DFT results

r2SCAN with spin–orbit coupling run on Rb2VCl5 in Fmm2 finished: magneto-crystalline anisotropy energy density K_MCA = 0.017 MJ/m³, E_MAE = 0.026 meV per magnetic atom
HSE06 run on orthorhombic Ag2Br4Ge in Fdd2 finished: theoretical smallest direct gap = 3.17 eV, theoretical fundamental gap including spin–orbit effects = 2.92 eV
r²SCAN run on orthorhombic P4PtSr3 in Immm finished: bulk resistivity times mean free path along the axis where the product is largest = 428 ×10⁻¹⁶ Ω m²
PBEsol+SOC run on cubic Cr4PtRh in F-43m finished: density of electronic states g(E) within roughly 0.2 eV on either side of the Fermi level = 0.902 states/eV per atom